Task: estimate the r²SCAN result for huntite-type yttrium gallium borate.
Answer: energy above hull 5 meV/atom, cohesive energy 6.17 eV/atom and density 4.62 g/cm³

Task: estimate the r²SCAN result for ZrSnGe in #63.
Answer: resistivity times mean free path along worst axis 78.6 ×10⁻¹⁶ Ω m²

Task: estimate the PET-OMat-S (machine-learned potential) result for Sn<sub>2</sub>GeSi in #5.
Answer: lowest optical phonon at the zone centre (negative if imaginary) 55.25 cm⁻¹

Q: What does r²SCAN give for the (01-12) surface of Sc5Hf3N8 in R-3m?
A: The surface energy is 1.56 J/m2.

Q: What does r²SCAN give for the (111) facet of Mo<sub>2</sub>BeB in #38?
A: The surface energy is 3.18 J/m2.

Q: What does r²SCAN give for ScCoAl<sub>4</sub> in #51?
A: The mean Bader basin volume (Sc) is 12.3 Å³, the mean Bader basin volume (Co) is 31.5 Å³ and the mean Bader basin volume (Al) is 12.8 Å³.

Task: estimate the r²SCAN result for Gd<sub>2</sub>HfN<sub>3</sub> in #164.
Answer: field gradient Vzz (Gd) -6.64 ×10²¹ V/m², field gradient's asymmetry (Gd) 0.00, quadrupole coupling size (Gd) 204 MHz, highest NQR line (Gd) 102 MHz, field gradient Vzz (Hf) 6.69 ×10²¹ V/m² and field gradient's asymmetry (Hf) 0.00

Q: What does r²SCAN give for Rh<sub>4</sub>AlSi<sub>3</sub> in #146?
A: The resistivity times mean free path along worst axis is 16.0 ×10⁻¹⁶ Ω m².

Task: estimate the strained cells' levels (r2SCAN, without spin-orbit coupling) result for Cu<sub>2</sub>HgSiTe<sub>2</sub>S<sub>2</sub> in #5.
Answer: holes' deformation potential 2.4 eV

Task: estimate the HSE result for Sn<sub>4</sub>Si<sub>3</sub>Ge in #156 (-0.75% biaxial strain in the (0001) plane).
Answer: volume 27.0 Å³/atom

Q: What does r²SCAN give for BaSrGeO<sub>4</sub> in #19 (at 300 K)?
A: The lattice thermal conductivity (a) is 1.2 W/(m K), the lattice thermal conductivity (b) is 1.2 W/(m K) and the lattice thermal conductivity (c) is 1.2 W/(m K).

Task: estimate the r²SCAN result for Fe<sub>2</sub>Ga in #189.
Answer: unscreened plasma energy of free electrons 5.64 eV, least unscreened plasma energy over polarisations 5.19 eV, lowest plasmon 16.17 eV, plasmonic quality −ε1/ε2 at 633 nm 0.17, sunlight absorbed by an opaque piece 37 % and daylight through a 10 nm film 25 %

Task: estimate the HSE result for B20 manganese monosilicide in #198 (remark: doubtful).
Answer: lowest optical phonon at the zone centre (negative if imaginary) 151.8 cm⁻¹

Q: What does r2SCAN+rVV10 give for La<sub>2</sub>SnBi<sub>5</sub> in #65?
A: The width of hyperbolic range is 0.00 eV and the mean interband ε2 from 800 to 2500 nm is 49.

Q: What does r2SCAN+rVV10 give for CdZnTeSe in P3m1?
A: The bulk modulus is 50 GPa.

Task: estimate the r2SCAN+rVV10 result for AgPbPuSe<sub>3</sub> in #11.
Answer: formation energy -1.01 eV/atom